Calculated properties

Task: estimate the r2SCAN+rVV10 result for orthorhombic ScOBr (Pmmn, No. 59) (for T = 600 K).
Answer: lattice thermal conductivity κl in the b direction 3.9 W m-1 K-1

Task: estimate the r2SCAN+rVV10 result for Se2S (C2) (at 300 K).
Answer: a-axis lattice thermal conductivity 0.93 W m-1 K-1, lattice thermal conductivity κl in the b direction 0.74 W m-1 K-1 and c-axis phonon thermal conductivity kph 3.9 W m-1 K-1

Q: What does r2SCAN+rVV10 give for trigonal ordered W0.5Mo0.5Te1.5Se0.5 (P3m1, No. 156) (for T = 600 K)?
A: The a-axis lattice thermal conductivity is 15 W m-1 K-1, the lattice thermal conductivity κl in the b direction is 15 W m-1 K-1 and the c-axis phonon thermal conductivity kph is 0.54 W m-1 K-1.

Q: What does DFT-r2SCAN give for Ca2MnN3 (P-1) (at 300 K)?
A: The a-axis lattice thermal conductivity is 2.9 W m-1 K-1, the lattice thermal conductivity κl in the b direction is 4.6 W m-1 K-1 and the c-axis phonon thermal conductivity kph is 4.9 W m-1 K-1.

Task: estimate the r2SCAN+U result for rhombohedral CsCr(CO3)2 (R-3, No. 148) (for T = 600 K).
Answer: a-axis lattice thermal conductivity 2.2 W m-1 K-1, lattice thermal conductivity κl in the b direction 2.2 W m-1 K-1 and c-axis phonon thermal conductivity kph 0.81 W m-1 K-1

Q: What does DFT-r2SCAN give for tetragonal KGa3 (I-4m2, No. 119) (for T = 300 K)?
A: The a-axis lattice thermal conductivity is 1.3 W m-1 K-1, the lattice thermal conductivity κl in the b direction is 1.3 W m-1 K-1 and the c-axis phonon thermal conductivity kph is 1.4 W m-1 K-1.

Q: What does r2SCAN+U give for hexagonal Zn2Mo3O8 (P6_3mc, No. 186) (for T = 600 K)?
A: The phonon thermal conductivity is 4.8 W m-1 K-1, the isotope-pure lattice thermal conductivity (LTC) is 4.9 W m-1 K-1, the phonon thermal conductivity κph in grains of size 100 nm is 3.5 W m-1 K-1, the lattice thermal diffusivity αL is 1.4 mm²/s, the constant-volume heat capacity is 3.46 MJ/(m³ K) and the heat-capacity-weighted mean anharmonic linewidth relative to frequency (%) is 2.9.

Q: What does DFT-r2SCAN give for tetragonal Zn3BeSe4 (I-42m, No. 121) (for T = 600 K)?
A: The a-axis lattice thermal conductivity is 6.9 W m-1 K-1, the lattice thermal conductivity κl in the b direction is 6.9 W m-1 K-1 and the c-axis phonon thermal conductivity kph is 6.6 W m-1 K-1.

Task: estimate the r2SCAN+rVV10 result for orthorhombic Ba2MnSe3 (Pnma, No. 62) (for T = 600 K).
Answer: a-axis lattice thermal conductivity 0.85 W m-1 K-1, lattice thermal conductivity κl in the b direction 1.3 W m-1 K-1 and c-axis phonon thermal conductivity kph 0.77 W m-1 K-1

Task: estimate the DFT-r2SCAN result for rhombohedral RbLaO2 (R-3m, No. 166) (for T = 600 K).
Answer: phonon thermal conductivity 2.1 W m-1 K-1, isotope-pure lattice thermal conductivity (LTC) 2.1 W m-1 K-1, phonon thermal conductivity κph in grains of size 100 nm 1.9 W m-1 K-1, lattice thermal diffusivity αL 1.0 mm²/s, constant-volume heat capacity 2.04 MJ/(m³ K) and heat-capacity-weighted mean anharmonic linewidth relative to frequency (%) 7.5

Task: estimate the DFT-r2SCAN result for orthorhombic YOF (Pnma, No. 62) (for T = 300 K).
Answer: a-axis lattice thermal conductivity 7.4 W m-1 K-1, lattice thermal conductivity κl in the b direction 9.0 W m-1 K-1 and c-axis phonon thermal conductivity kph 7.5 W m-1 K-1

Task: estimate the DFT-r2SCAN result for tetragonal ordered AgIn0.5Ga0.5S2 (I-4, No. 82) (for T = 300 K).
Answer: a-axis lattice thermal conductivity 0.83 W m-1 K-1, lattice thermal conductivity κl in the b direction 0.83 W m-1 K-1 and c-axis phonon thermal conductivity kph 0.77 W m-1 K-1

Task: estimate the r2SCAN+U result for monoclinic Ca2MoF8 (C2/m, No. 12) (for T = 300 K).
Answer: a-axis lattice thermal conductivity 2.2 W m-1 K-1, lattice thermal conductivity κl in the b direction 4.5 W m-1 K-1 and c-axis phonon thermal conductivity kph 2.1 W m-1 K-1

Q: What does DFT-r2SCAN give for alpha-PbAlO(BO3) (for T = 300 K)?
A: The a-axis lattice thermal conductivity is 4.0 W m-1 K-1, the lattice thermal conductivity κl in the b direction is 6.6 W m-1 K-1 and the c-axis phonon thermal conductivity kph is 4.6 W m-1 K-1.

Task: estimate the DFT-r2SCAN result for Cu2HgSnSe2S2 (C2) (at 300 K).
Answer: phonon thermal conductivity 1.7 W m-1 K-1, isotope-pure lattice thermal conductivity (LTC) 1.7 W m-1 K-1, phonon thermal conductivity κph in grains of size 100 nm 0.94 W m-1 K-1, lattice thermal diffusivity αL 0.98 mm²/s, constant-volume heat capacity 1.70 MJ/(m³ K) and heat-capacity-weighted mean anharmonic linewidth relative to frequency (%) 4.1

Task: estimate the DFT-r2SCAN result for monoclinic KScH2As2O8 (C2/c, No. 15) (for T = 300 K).
Answer: phonon thermal conductivity 1.3 W m-1 K-1, isotope-pure lattice thermal conductivity (LTC) 1.3 W m-1 K-1, phonon thermal conductivity κph in grains of size 100 nm 1.3 W m-1 K-1, lattice thermal diffusivity αL 0.65 mm²/s and constant-volume heat capacity 2.01 MJ/(m³ K)

Q: What does DFT-r2SCAN give for monoclinic SrRuO3 (P2_1/m, No. 11) (for T = 600 K)?
A: The phonon thermal conductivity is 4.0 W m-1 K-1, the isotope-pure lattice thermal conductivity (LTC) is 4.0 W m-1 K-1, the phonon thermal conductivity κph in grains of size 100 nm is 3.2 W m-1 K-1, the lattice thermal diffusivity αL is 1.3 mm²/s, the constant-volume heat capacity is 2.96 MJ/(m³ K) and the heat-capacity-weighted mean anharmonic linewidth relative to frequency (%) is 3.2.

Q: What does r2SCAN+rVV10 give for chalcopyrite LiInTe2 (for T = 300 K)?
A: The phonon thermal conductivity is 4.5 W m-1 K-1, the isotope-pure lattice thermal conductivity (LTC) is 4.5 W m-1 K-1, the phonon thermal conductivity κph in grains of size 100 nm is 2.2 W m-1 K-1, the lattice thermal diffusivity αL is 3.7 mm²/s, the constant-volume heat capacity is 1.19 MJ/(m³ K) and the heat-capacity-weighted mean anharmonic linewidth relative to frequency (%) is 1.3.

Q: What does DFT-r2SCAN give for orthorhombic Y2ZrS5 (Pnma, No. 62) (for T = 600 K)?
A: The a-axis lattice thermal conductivity is 1.5 W m-1 K-1, the lattice thermal conductivity κl in the b direction is 2.0 W m-1 K-1 and the c-axis phonon thermal conductivity kph is 1.9 W m-1 K-1.

Q: What does r2SCAN+U+rVV10 give for monoclinic SnMoO2 (P2/c, No. 13) (for T = 600 K) (remark: metallic, and in good metals electrons carry most of the heat; the lattice part leaves out scattering by electrons, so may be too high)?
A: The a-axis lattice thermal conductivity is 2.4 W m-1 K-1, the lattice thermal conductivity κl in the b direction is 3.5 W m-1 K-1 and the c-axis phonon thermal conductivity kph is 3.8 W m-1 K-1.

Task: estimate the DFT-r2SCAN result for rhombohedral Gd7O12 (R-3, No. 148) (for T = 300 K) (remark: metallic, and in good metals electrons carry most of the heat; the lattice part leaves out scattering by electrons, so may be too high).
Answer: phonon thermal conductivity 3.2 W m-1 K-1, isotope-pure lattice thermal conductivity (LTC) 3.2 W m-1 K-1, phonon thermal conductivity κph in grains of size 100 nm 2.4 W m-1 K-1, lattice thermal diffusivity αL 1.3 mm²/s, constant-volume heat capacity 2.42 MJ/(m³ K) and heat-capacity-weighted mean anharmonic linewidth relative to frequency (%) 2.9

Q: What does r2SCAN+rVV10 give for hexagonal ordered MoTe0.5Se1.5 (P-6m2, No. 187) (for T = 300 K)?
A: The phonon thermal conductivity is 26 W m-1 K-1, the isotope-pure lattice thermal conductivity (LTC) is 29 W m-1 K-1, the phonon thermal conductivity κph in grains of size 100 nm is 12 W m-1 K-1, the lattice thermal diffusivity αL is 15 mm²/s, the constant-volume heat capacity is 1.76 MJ/(m³ K) and the heat-capacity-weighted mean anharmonic linewidth relative to frequency (%) is 0.36.

Task: estimate the DFT-r2SCAN result for BaSr3Sn2 (Pmc21) (at 300 K).
Answer: a-axis lattice thermal conductivity 0.85 W m-1 K-1, lattice thermal conductivity κl in the b direction 0.86 W m-1 K-1 and c-axis phonon thermal conductivity kph 0.81 W m-1 K-1

Task: estimate the DFT-r2SCAN result for trigonal LiMgAlF6 (P321, No. 150) (for T = 600 K).
Answer: a-axis lattice thermal conductivity 3.3 W m-1 K-1, lattice thermal conductivity κl in the b direction 3.3 W m-1 K-1 and c-axis phonon thermal conductivity kph 3.1 W m-1 K-1